When CaLa<sub>3</sub>In<sub>4</sub> (#123) is calculated with DFT (r2SCAN), the formation enthalpy is -0.62 eV/atom.
When Tl<sub>2</sub>MgTe<sub>2</sub> (#72) is calculated with DFT (r2SCAN), the formation enthalpy is -0.61 eV/atom.
When Cu2MnZrO4 (Amm2) is calculated with DFT (PBEsol), the formation enthalpy is -1.54 eV/atom.
We ran DFT (r2SCAN) on Na<sub>3</sub>La<sub>9</sub>O<sub>3</sub>(BO<sub>3</sub>)<sub>8</sub> (#189) and found that its formation enthalpy is -3.22 eV/atom.
We ran MACE-MPA-0+D3(BJ) (machine-learned potential) on InClBr<sub>2</sub> (#8) and found that its formation enthalpy is -1.21 eV/atom.
When Nb<sub>4</sub>ZnSi (#124) is calculated with DFT (r2SCAN), the formation enthalpy is -0.34 eV/atom.
We ran DFT (r2SCAN) on MoCrB<sub>2</sub> (#109) and found that its formation enthalpy is -0.45 eV/atom.
We ran DFT (r2SCAN) on a statistically disordered mixed crystal of Sc<sub>0.233</sub>Y<sub>0.767</sub>Si (#63) and found that its formation enthalpy is -0.87 eV/atom.
When Ta<sub>2</sub>W<sub>2</sub>Al (#139) is calculated with r2SCAN+rVV10, the formation enthalpy is -0.06 eV/atom.
We ran MS-PBEl on Ca<sub>6</sub>CrSO<sub>7</sub> (#216) (remark: doubtful: it includes the strain energy of another functional's geometry) and found that its formation enthalpy is -2.43 eV/atom.
When Y<sub>2</sub>NiPt<sub>4</sub>Ge<sub>3</sub> (#115) is calculated with DFT (r2SCAN), the formation enthalpy is -0.88 eV/atom.
We ran MS2 on Ca2SnF8 (C2/m) (remark: doubtful: it includes the strain energy of another functional's geometry) and found that its formation enthalpy is -3.32 eV/atom.
We ran DFT (r2SCAN) on SrGe<sub>3</sub>Si<sub>4</sub> (#8) and found that its formation enthalpy is -0.05 eV/atom.
We ran DFT (r2SCAN) on RaRh<sub>4</sub>O<sub>8</sub> (#166) and found that its formation enthalpy is -1.26 eV/atom.
We ran DFT (r2SCAN) on Re<sub>4</sub>Si<sub>7</sub> (#8) and found that its formation enthalpy is -0.41 eV/atom.
We ran DFT (r2SCAN) on LaY<sub>2</sub>ScIn<sub>4</sub> (#166) and found that its formation enthalpy is -0.55 eV/atom.
When Ti2Pt3Ag (Pmc21) is calculated with DFT (r2SCAN), the formation enthalpy is -0.78 eV/atom.
When NaYMo<sub>2</sub>O<sub>8</sub> (sodium yttrium double molybdate) (#82) is calculated with r2SCAN+rVV10, the formation enthalpy is -2.66 eV/atom.
When RbLiGeBr<sub>4</sub> (#11) is calculated with r2SCAN+rVV10, the formation enthalpy is -1.29 eV/atom.
When ordered Ga<sub>1.75</sub>Al<sub>0.25</sub>O<sub>3</sub> (#2) is calculated with DFT (r2SCAN), the formation enthalpy is -2.24 eV/atom.
When FrPbBi (#44) is calculated with r2SCAN+rVV10, the formation enthalpy is -0.38 eV/atom.
When SrCa<sub>2</sub>SiO (#123) is calculated with DFT (r2SCAN), the formation enthalpy is -1.56 eV/atom.
We ran MACE-MPA-0 (machine-learned potential) on W2P3 (P-6m2) and found that its formation enthalpy is -0.32 eV/atom.
We ran WC on InAl<sub>2</sub>P<sub>2</sub>As (#119) and found that its formation enthalpy is -0.42 eV/atom.